We ran r²SCAN-L on RuCuAl (P-3m1) and found that its volume of the unit cell is 78.05 Å³ and its number of formula units Z is 2.
We ran r2SCAN on BaBOF₃ (P2₁, no. 4) and found that its unit-cell volume (Z = 2) is 154.2 Å³.
When NaCoF₃ (Pnma, no. 62) is calculated with r²SCAN+U, the volume of the unit cell (Z = 4) is 234.0 Å³.
When TiCuPt (P6₃/mmc, no. 194) is calculated with LDA, the volume of the unit cell is 84.40 Å³, the number of formula units Z is 2 and the volume per atom is 14.07 Å³.
We ran r²SCAN+U+rVV10 on MnFe3In4O12 (C2/c) and found that its volume of the conventional unit cell is 935.2 Å³, its number of formula units Z is 4 and its volume per atom is 11.69 Å³.
We ran r2SCAN on Hg₂ZnO₂ (C2, no. 5) and found that its cell volume is 166.7 Å³ and its number of formula units Z is 2.
When Zr4P3 (R-3m) is calculated with r²SCAN+rVV10, the cell volume (hexagonal axes, 21 atoms) is 408.7 Å³ and the volume per atom is 19.46 Å³.
When Tl₂HgGeO₄ (I4̄2m, no. 121) is calculated with r²SCAN+rVV10, the unit cell volume is 269.0 Å³ and the number of formula units Z is 2.
We ran rVV10 on Ge₂InSbSe₅ (R3m, no. 160) and found that its unit cell volume (hexagonal axes, Z = 3) is 716.1 Å³.
We ran TM on rutile WO2 (P42/mnm) and found that its unit cell volume is 67.11 Å³ and its number of formula units Z is 2.
When MgGa₂Se₂S₂ (C2, no. 5) is calculated with r2SCAN, the unit cell volume (Z = 2) is 334.3 Å³.
When Cs2H2FCl3 (Fmm2) is calculated with rSCAN, the unit cell volume (Z = 4) is 890.5 Å³.
We ran PBEsol on Mo₂TaNbAs₆ (Cm, no. 8) and found that its unit cell volume is 355.1 Å³ and its number of formula units Z is 2.
When Pb₂SnS₂Se (P3̄m1, no. 164) is calculated with HSE06, the conventional cell volume (Z = 1) is 160.7 Å³.
We ran PBEsol on PdAuAgSn₂ (P3m1, no. 156) and found that its cell volume V (5 atoms) is 100.6 Å³.
When Nd₃TiSb₅ (P6₃/mcm, no. 193) is calculated with r²SCAN+rVV10, the unit-cell volume (18 atoms) is 479.0 Å³.
We ran PBEsol on Al₈As₇Sb (P4̄m2, no. 115) and found that its volume of the unit cell (16 atoms) is 377.1 Å³ and its volume per atom is 23.57 Å³.
We ran HSE06 on BaSrRh₆Zn₄ (P6/mmm, no. 191) and found that its unit cell volume (12 atoms) is 214.2 Å³.
We ran r2SCAN on Nowotny–Juza LiCdP and found that its unit cell volume (12 atoms) is 226.1 Å³.
When BaAg2SiS4 (I-42m) is calculated with r2SCAN, the unit cell volume (16 atoms) is 369.0 Å³.
We ran PET-OMat-S (machine-learned potential) on Fe4Ir2GaGe (P-4m2) and found that its cell volume (Z = 1) is 104.7 Å³.
When Sc2In2AlN5 (Imm2) is calculated with PBE, the conventional cell volume is 232.1 Å³ and the number of atoms in the cell is 20.
We ran r2SCAN on FeAlGe (I4mm, no. 107) and found that its volume of the unit cell (Z = 2) is 77.90 Å³.
We ran LDA on AlBP₂ (C2/m, no. 12) and found that its cell volume is 228.5 Å³, its number of atoms in the cell is 16 and its volume per atom is 14.28 Å³.